Calculated properties

| Crystal | Symmetry | Theory | Bulk modulus [GPa] |
|---|---|---|---|
| Mn2CoIrSi2 | Pmn21 | r²SCAN | 171 |
| lithium lutetium aluminum carbide LiLuAl4C4 | P-3m1 | r²SCAN | 118 |
| thallium neodymium selenide TlNdSe2 | R-3m | r2SCAN+rVV10 | 43 |
| Mg-Zn-Bi compound Mg14ZnBi | Amm2 | r²SCAN | 41 |
| BaSrMnZn2As2O2 | I4mm | r²SCAN | 70 |
| Hf-Fe-In compound HfFeIn5 | P4/mmm | r²SCAN | 80 |
| BSeF | R3m | rev-vdW-DF2 | 34 |
| BaB4O7 | Pnma | r²SCAN | 174 |
| Y-Bi compound Y4Bi3 | I-43d | r2SCAN+rVV10 | 64 |
| BeGa2Te3Se | P1 | B3LYP+SOC | 35 |
| ScNbMoGa | P4mm | HISS | 140 |
| Rb2LaYO4 | P2/m | SevenNet-0+D3(BJ) (machine-learned potential) | 76 |